Simulation summary

Rb$_2$TlMg$_2$Br$_7$ (space group #139)
functional: r²SCAN+rVV10
electron density-of-states effective mass: 0.59 m0
electron effective density of states (Nc) at 300 K: 1.1e+19 cm⁻³
gap to the next-higher conduction band: 0.17 eV
m$_h$: 3.9 m0
density of states effective mass of holes: 11 m0
effective density of states in the valence band at 300 K: 9.1e+20 cm⁻³

Na$_2$Fe$_3$Cl$_8$ (space group #148)
functional: r²SCAN+U
electron density-of-states effective mass: 14 m0
electron effective density of states (Nc) at 300 K: 1.3e+21 cm⁻³
energy separation to the next conduction band of the same spin: 0.00 eV
m$_h$: 18 m0
density of states effective mass of holes: 22 m0
effective density of states in the valence band at 300 K: 2.6e+21 cm⁻³

RbTlMgF$_4$ (space group #107)
functional: r²SCAN
electron density-of-states effective mass: 3.2 m0
electron effective density of states (Nc) at 300 K: 1.4e+20 cm⁻³
gap to the next-higher conduction band: 1.41 eV
m$_h$: 1.3 m0
density of states effective mass of holes: 4.8 m0
effective density of states in the valence band at 300 K: 2.7e+20 cm⁻³

RbTlThBr6 (space group P-31c)
functional: r²SCAN+rVV10
electron density-of-states effective mass: 6.6 m0
electron effective density of states (Nc) at 300 K: 4.3e+20 cm⁻³
gap to the next-higher conduction band: 0.00 eV
m$_h$: 0.98 m0
density of states effective mass of holes: 0.92 m0
effective density of states in the valence band at 300 K: 2.2e+19 cm⁻³

Ba2OSe (space group P4/nmm)
functional: r²SCAN+rVV10
electron density-of-states effective mass: 0.51 m0
electron effective density of states (Nc) at 300 K: 9.2e+18 cm⁻³
gap to the next-higher conduction band: 0.58 eV
m$_h$: 1.3 m0
density of states effective mass of holes: 5.3 m0
effective density of states in the valence band at 300 K: 3.1e+20 cm⁻³

Tl$_2$PbPo$_2$ (space group #166)
functional: r²SCAN+rVV10
electron density-of-states effective mass: 0.58 m0
electron effective density of states (Nc) at 300 K: 1.1e+19 cm⁻³
gap to the next-higher conduction band: 0.48 eV
m$_h$: 0.15 m0
density of states effective mass of holes: 0.20 m0
effective density of states in the valence band at 300 K: 2.2e+18 cm⁻³

Li$_7$Ni$_5$O$_{12}$ (space group #5)
functional: r²SCAN+U
electron density-of-states effective mass: 10 m0
electron effective density of states (Nc) at 300 K: 8.4e+20 cm⁻³
energy separation to the next conduction band of the same spin: 0.21 eV
m$_h$: 8.2 m0
density of states effective mass of holes: 13 m0
effective density of states in the valence band at 300 K: 1.2e+21 cm⁻³

C13H10BrN5O8 (space group P1)
functional: r²SCAN+rVV10
electron density-of-states effective mass: 5.5 m0
electron effective density of states (Nc) at 300 K: 3.2e+20 cm⁻³
gap to the next-higher conduction band: 0.27 eV
m$_h$: 4.2 m0
density of states effective mass of holes: 5.8 m0
effective density of states in the valence band at 300 K: 3.5e+20 cm⁻³

Cs$_3$HgCl$_5$ (space group #62)
functional: r²SCAN+rVV10
electron density-of-states effective mass: 0.80 m0
electron effective density of states (Nc) at 300 K: 1.8e+19 cm⁻³
gap to the next-higher conduction band: 0.14 eV
m$_h$: 14 m0
density of states effective mass of holes: 8.3 m0
effective density of states in the valence band at 300 K: 6e+20 cm⁻³

C$_{12}$H$_{24}$CdCl$_6$N$_4$O$_2$ (space group #2)
functional: r²SCAN+rVV10
electron density-of-states effective mass: 15 m0
electron effective density of states (Nc) at 300 K: 1.5e+21 cm⁻³
gap to the next-higher conduction band: 0.22 eV
m$_h$: 19 m0
density of states effective mass of holes: 12 m0
effective density of states in the valence band at 300 K: 1.1e+21 cm⁻³

Ca$_5$(PO$_4$)$_3$Br (space group #176)
functional: r²SCAN
electron density-of-states effective mass: 0.50 m0
electron effective density of states (Nc) at 300 K: 9e+18 cm⁻³
gap to the next-higher conduction band: 0.15 eV
m$_h$: 0.82 m0
density of states effective mass of holes: 4.8 m0
effective density of states in the valence band at 300 K: 2.7e+20 cm⁻³

scheelite-type BaWO$_4$
functional: r²SCAN
electron density-of-states effective mass: 4.5 m0
electron effective density of states (Nc) at 300 K: 2.4e+20 cm⁻³
gap to the next-higher conduction band: 0.00 eV
m$_h$: 4.6 m0
density of states effective mass of holes: 9.3 m0
effective density of states in the valence band at 300 K: 7.1e+20 cm⁻³